Calculated properties

Q: What does rSCAN give for w-boron nitride (uniaxial strain ∥ [11-20]: -1.5%)?
A: The elastic strain energy is 4.254 meV per atom and the uniaxial tensile stress (negative in compression) is -15.20 GPa.

Q: What does DFT-r2SCAN give for La2BiS (P63/mmc, hexagonal)?
A: The bulk elastic modulus is 63 GPa.

Q: What does DFT-r2SCAN give for NbRhPt4 (C2/m, monoclinic)?
A: The ε2 at 3 eV excluding the intraband (Drude) term is 24 and the ε2 at 5 eV excluding the intraband (Drude) term is 7.7.

Task: estimate the DFT-r2SCAN result for ScNi2Sn (P63/mmc, hexagonal).
Answer: electric field gradient Vzz at Sc 6.06 ×10²¹ V/m², quadrupole asymmetry parameter for scandium 0.00, size of the Sc NMR quadrupolar coupling CQ 32.2 MHz, highest nuclear quadrupole resonance frequency of scandium 6.91 MHz, electric field gradient Vzz at Ni -1.71 ×10²¹ V/m² and quadrupole asymmetry parameter for nickel 0.00

Task: estimate the DFT-r2SCAN result for rock-salt niobium carbide.
Answer: ΔEf -0.63 eV atom⁻¹
Experiment gives NbC (Fm-3m) a formation enthalpy of -140.45 kJ/mol (298 K).

Q: What does r²SCAN+U give for NpO2(SO4) (P21/c)?
A: The unsigned on-site spin magnetic moment (Np, w/ SOC) is 0.70 Bohr magnetons and the total ms (with SOC) is 0.91 μB per formula unit.

Task: estimate the PET-OMat-S (machine-learned potential) result for Cu5Co7 (P3m1, trigonal).
Answer: average volume per atom 11.2 Å3/atom

Q: What does DFT-r2SCAN give for V6NiAu (Pm-3, cubic) (remark: metallic, and in good metals electrons carry most of the heat)?
A: The Pugh's ductility index (B/G) is 1.87, the speed of sound (longitudinal) is 5.92 km/s, the transverse sound velocity is 3.31 km/s, the Debye velocity is 3.69 km/s, the characteristic Debye temperature Θ is 460 K and the κph,min is 1.2 W m⁻¹ K⁻¹.

Task: estimate the r²SCAN+rVV10 result for OsBr2Cl6 (P21/c, monoclinic).
Answer: E_hull 52 meV per atom, E_coh per atom 2.59 eV atom⁻¹, crystal density 3.76 g cm⁻³ and energy of formation including the spin-orbit interaction -0.431 eV atom⁻¹

Task: estimate the r²SCAN with HSE06 band edges result for C at an interstitial site in hafnium oxide (Pca21, orthorhombic) (growth conditions most conducive to defect formation).
Answer: formation energy with the Fermi level at midgap 6.01 eV

Task: estimate the r²SCAN+rVV10 result for I4/mmm Pa(101) on P4/nmm AcOBr(001) (remark: this method failed a lab check: work of separation).
Answer: W_sep 0.400 J/m^2

Q: What does r²SCAN+rVV10 give for F-43m InP(100) on F-43m CdSe(100), fit 4 (remark: this method missed its lab check)?
A: The ΔEc (InP relative to CdSe) is 0.18 eV.

Task: estimate the r²SCAN+rVV10 result for Ca2RuO4 (Pbca).
Answer: ΔEf -2.43 eV atom⁻¹

Task: estimate the HSE06 with spin–orbit coupling result for holes in Ga3PTe3 (Cm, monoclinic).
Answer: absolute Seebeck coefficient S(T = 900 K) at doping level N = 1e+18 cm⁻³ -112 μV/K, absolute Seebeck coefficient S(T = 900 K) at doping level N = 1e+19 cm⁻³ 194 μV/K, absolute Seebeck coefficient S(T = 900 K) at doping level N = 1e+20 cm⁻³ 226 μV/K and absolute Seebeck coefficient S(T = 900 K) at doping level N = 1e+21 cm⁻³ 64 μV/K

Q: What does r²SCAN with HSE06 band edges give for a N-on-Si antisite defect in YSi3N5 (P212121, orthorhombic) (Wyckoff 4a (0.03, 0.66, 0.84), at the chemical potential limit that most favors the defect) (remark: further charges may be stable)?
A: The energy of formation for net charge +1 with the electron chemical potential at the VBM is 4.85 eV, the energy of formation for net charge 0 with the electron chemical potential at the VBM is 7.11 eV and the energy of formation for net charge -1 with the electron chemical potential at the VBM is 10.19 eV.

Task: estimate the r²SCAN+U result for monoclinic double perovskite strontium cobalt tungstate.
Answer: net spin moment 0.00 Bohr magnetons per atom

Task: estimate the DFT-r2SCAN result for iridium monosilicide (P21/c, monoclinic).
Answer: density of states at the Fermi energy including spin-orbit interaction 0.08 per eV per atom and SOC-corrected cohesive energy 6.16 eV atom⁻¹

Task: estimate the DFT-r2SCAN result for In7Bi (I4/mmm, tetragonal).
Answer: ε2 at 0.5 eV excluding the intraband (Drude) term 214, ε2 at 0.75 eV excluding the intraband (Drude) term 107, ε2 at 1 eV excluding the intraband (Drude) term 62, ε2 at 1.25 eV excluding the intraband (Drude) term 43, ε2 at 1.5 eV excluding the intraband (Drude) term 34 and ε2 at 2 eV excluding the intraband (Drude) term 18

Q: What does r²SCAN+U give for Fr3UBr6 (P21/c, monoclinic)?
A: The unsigned on-site spin magnetic moment (U, w/ SOC) is 2.68 Bohr magnetons and the total ms (with SOC) is 2.90 μB per formula unit.

Task: estimate the DFT-PBEsol result for Na2BeSnP2 (P3m1).
Answer: ΔEf -0.36 eV atom⁻¹

Q: What does r²SCAN+rVV10 with HSE06 band edges give for a vertical PtTeSe/PtSeTe heterostructure of monolayers?
A: The ΔEc (PtTeSe relative to PtSeTe) is -0.555 eV.

Task: estimate the DFT-r2SCAN result for a random mixed crystal of La0.125Bi0.875VO4 (I41/amd, tetragonal).
Answer: ΔEf -2.26 eV atom⁻¹

Q: What does r²SCAN+rVV10 give for niobium oxytrifluoride (Aem2, orthorhombic)?
A: The E_hull is 9 meV per atom, the E_coh per atom is 5.74 eV atom⁻¹ and the crystal density is 4.32 g cm⁻³.

Task: estimate the r²SCAN with spin–orbit coupling result for Fe3Co (I4/mmm, tetragonal).
Answer: magnetocrystalline anisotropy K 0.16 MJ/m³, MCA energy 0.011 meV per magnetic atom, μ₀H_a 0.16 T, magnetic hardness parameter κ 0.18, theoretical limit of the magnetic energy product (BH)_max 292 kJ/m³ and μ₀M_spin 2.49 T
When Fe3Co (phase not stated) is measured, the saturation magnetisation is 2.504 T (298 K).